Simulation summary

zinc-blende cadmium telluride, +1.2% isotropic strain within the (001) plane
functional: DFT (PBEsol)
calculated band gap: 0.54 eV
experiment: unstrained CdTe (F-43m): band gap = 1.49 eV (300 K)

Ta2MoSi6 (C222)
functional: DFT (PBEsol)
bulk modulus: 205 GPa